Calculated properties

[r2SCAN shifted to the HSE06 gap] cubic NaEuFeH6 in F-43m, No. 216: refractive index at long wavelengths = 2.57, electronic permittivity = 6.60, onset of direct absorption at 1 per μm = 1.70 eV, calculated onset above band gap = 0.00 eV, onset of direct absorption at 10 per μm = 1.70 eV
[r2SCAN meta-GGA] tetragonal Y2NiAl8 in P4/mmm, No. 123: mean Bader basin volume (Y) = 15.4 Å³, mean Bader basin volume (Ni) = 28.3 Å³, mean Bader basin volume (Al) = 17.2 Å³